## rhombohedral CrAlIn₂O₆ (R3)
r2SCAN+U results
vibrational free energy (50 K): 72 meV/atom
vibrational free energy (100 K): 71 meV/atom
vibrational free energy (200 K): 64 meV/atom
vibrational free energy (298 K): 51 meV/atom
vibrational free energy (600 K): -25 meV/atom
vibrational free energy (1000 K): -182 meV/atom

## monoclinic Al₂K₂O₃F₂ (C2/m)
r²SCAN results
static dielectric constant: 8

## cubic Pd₇Mn (Fm-3m), double counting: fixed, kelvin: 600
r2SCAN+DMFT at 600 K with a fixed double counting, paramagnetic results
paramagnet's gap by DMFT: 0.0 eV
paramagnet's largest lasting local moment along one axis by DMFT: 4.24 μB
largest instantaneous local moment along one axis by DMFT: 4.31 μB

## tetragonal CuSmP₂ (I4/mmm)
r²SCAN results
electrons per atom (filled shells, Sm 5d): 2.2
electrons per atom (filled shells, Cu 3d): 9.7
band centre from the Fermi level (filled shells, Cu 3d): -3.29 eV
electrons per atom (filled shells, P 3p): 3.7
band centre from the Fermi level (filled shells, P 3p): -3.30 eV

## alpha-Nb₂C (Pnma), absolute temperature 600 K
r²SCAN results
remark: metallic, and in good metals electrons carry most of the heat; by r2SCAN, their part is 20 W/(m K) at 300 K; the lattice part leaves out scattering by electrons, so may be too high
lattice thermal conductivity (a): 25 W/(m K)
lattice thermal conductivity (b): 75 W/(m K)
lattice thermal conductivity (c): 24 W/(m K)

## wurtzite CdTe (P63mc), electrons
r2SCAN+SOC results
Seebeck coefficient at 900 K (doping 1e+18 per cm³): -345 μV/K
Seebeck coefficient at 900 K (doping 1e+19 per cm³): -166 μV/K

## Ba3InO (Pm-3m)
r2SCAN+rVV10 results
bulk modulus: 36 GPa

## tetragonal GaAgGeSe₄ (I-4), uniaxial strain ∥ [100]: -1.2%
r2SCAN+D3(BJ)-ATM results
volume: 25 Å³ per atom

## tetragonal BeLi₂SiS₄ (I-4), absolute temperature 300 K
r²SCAN results
lattice thermal conductivity: 16 W/(m K)
isotopically pure lattice thermal conductivity: 16 W/(m K)
lattice thermal conductivity in 100 nm grains: 8.4 W/(m K)
lattice thermal diffusivity: 8.4 mm²/s
isochoric heat capacity: 1.87 MJ/(m³ K)
heat capacity weighted anharmonic linewidth percent of frequency: 0.91

## Tl2UTe3O12 (R-3m)
r²SCAN results
electrons per atom (filled shells, U 5f): 2.6
band centre from the Fermi level (filled shells, U 5f): -2.39 eV
electrons per atom (filled shells, Te 5s): 0.8
band centre from the Fermi level (filled shells, Te 5s): -11.18 eV
electrons per atom (filled shells, Te 5p): 1.2
band centre from the Fermi level (filled shells, Te 5p): -7.86 eV

## NbPtZn (Immm)
r²SCAN results
formation energy: -0.6 eV per atom

## monoclinic NiVGe (P2₁/m)
r2SCAN+rVV10 results
volume: 12 Å³ per atom